Computed values

orthorhombic Cu2SO4 [No. 70]
functional: r2SCAN+SOC
ni(900 K): 2.1e+16 cm^-3